Simulation summary

1. ilmenite-type lithium metaarsenate: DFT (PBEsol) volume of the conventional unit cell (hexagonal axes, 30 atoms) 289.3 Å³, volume per atom 9.643 Å³
2. NaCuCdS2 (space group P3m1): PET-MAD-S 1.6 (machine-learned potential) cell volume V 99.26 Å³, number of atoms in the cell 5, volume per atom 19.85 Å³
3. Cs4FeS5 (space group P-1): r2SCAN+rVV10 unit cell volume (Z = 2) 665.8 Å³
4. MnCrF₄ (manganese chromium fluoride) (space group C2/m, #12): r2SCAN meta-GGA conventional cell volume (12 atoms) 155.3 Å³, volume per atom 12.94 Å³
5. aluminum antimonide (space group Pa-3, #205): TPSS unit cell volume (Z = 8) 432.5 Å³
6. Al1 Br3 Cl4 Te1 (space group P2₁3, #198): r2SCAN+D4 unit cell volume 1228 Å³, number of formula units Z 4, volume per atom 34.11 Å³
7. Li₂CaO (lithium calcium oxide) (space group P4/nmm, #129): r2SCAN meta-GGA unit cell volume (Z = 4) 275.7 Å³
8. Ba9 C1 N10 Nb2 O1 (space group P-1, #2): r2SCAN meta-GGA unit cell volume (46 atoms) 946.7 Å³